Calculations on WC-type zirconium monotelluride with PET-OMAD, Reuss's bound at 300 K (on a structure that the potential relaxed and DFT didn't) yield a bulk modulus in the Reuss approximation at room temperature computed with a machine-learned force field of 93 GPa.